Computed values

r²SCAN gives cubic Ca3ZnO [Pm-3m, #221] a shear modulus μ of 30.8 GPa, an elastic modulus of 77.1 GPa, a Poisson's ratio (μ) of 0.25, a crystallographic density Dx of 3.02 g/cc, a bulk modulus (K) of 51.5 GPa and an elastic anisotropy index Aᵁ of 1.0.